Calculated properties

GGA-PBEsol predicts that the (107) facet of Al₂CoPt₂ (I4/mmm, no. 139) (nonmagnetic calculation) has a surface energy γ of 1.96 J/m2.
r²SCAN gives the (10-10) surface of YbAl2Ge2 (P-3m1) (ending in half a plane of Yb over AlGe) a surface energy γ of 1.12 J/m2.